At the r2SCAN+rVV10 level, monoclinic ZnCu2GeTe3S in Cm shows a width of the spectral range with hyperbolic behavior of 0.00 eV, a CIELAB chroma C*_ab of 4, a CIE 1976 lightness (L*) of 62, an a* (redness/greenness) of -1, a b* of -4 and a flat-surface solar absorptance of 67 %.

According to r2SCAN+rVV10, C28H24Co2N6O12 in P-1 has a net magnetization of 0.00 μB per atom.

According to r2SCAN+rVV10, amorphous Ge25Si25Te50 (remark: a learned potential made the glass; this method failed its lab check; its conductivities tend to be low) has a thermal conductivity at 300 K from Allen-Feldman theory of 0.148 W/m-K and a thermal diffusivity α at 300 K of 0.120 mm²/s.

According to r2SCAN, the 119Sn Mössbauer resonance in orthorhombic Sn2AuBa in Cmcm has a ⟨δ⟩ relative to CaSnO3 or SnO2 of 2.12 mm/s.

According to r2SCAN, monoclinic AuPO4 in C2/c has a frequency of the most intense IR-active phonon of 961 cm^-1, an infrared intensity I_IR of the strongest IR-active phonon of 1832 km/mol, a total IR intensity of 5325 km/mol and a highest polar LO phonon frequency of 1115 cm^-1.

At the r2SCAN with spin–orbit coupling level, hole-type charge carriers in monoclinic VAgBaS4 in P2_1/m (remark: The undoped crystal's own electrons and holes change the coefficient by 10 μV/K or more up to 10¹⁸ per cm³ at 900 K, and the second set's often at heavier doping and lower temperature too. Those values hang on the gap, and on giving electrons and holes the same relaxation time. r2SCAN usually makes a gap too narrow) shows a 900 K Seebeck coefficient when doped to 1e+18 carriers per cubic centimeter of 587 uV/K, a 900 K Seebeck coefficient when doped to 1e+19 carriers per cubic centimeter of 556 uV/K, a 900 K Seebeck coefficient when doped to 1e+20 carriers per cubic centimeter of 361 uV/K and a 900 K Seebeck coefficient when doped to 1e+21 carriers per cubic centimeter of 173 uV/K.

At the r2SCAN level, cubic PuCaRb2O6 in Fm-3m shows a r2SCAN band gap without spin-orbit coupling of 0.65 eV.

According to r2SCAN+rVV10 shifted to the HSE06 gap, monoclinic C10H20O2 in P2_1 has a refractive index in the long-wavelength limit of 1.58, an ε_inf of 2.49, a refractive index at a wavelength of 589 nm of 1.59, a Δn (long-wavelength limit) of 0.014, a refractive-index anisotropy at 589 nm of 0.014 and a ν_d of 71.

At the r2SCAN level, tetragonal In4AuPt3Ba2 in P-4m2 shows an avg. Bader charge (Ba) of 1.34 e, an avg. Bader charge (Pt) of -1.28 e, an avg. Bader charge (Au) of -0.86 e and an avg. Bader charge (In) of 0.51 e.

At the r2SCAN level, monoclinic Ga2Mn2Ge(100) in C2/m (outermost layer MnGa, subsurface MnGa) shows an electron work function of 3.95 eV.

At the r2SCAN with spin–orbit coupling level, trigonal NiCr3Sb4 in P-3m1 shows a nickel orbital moment m_orb for S ∥ a of 0.037 μB.

At the r2SCAN level, MgFe6Ge6 in P6/mmm shows a mean imaginary dielectric constant ε₂ due to interband transitions at wavelengths of 800 to 2500 nm of 41.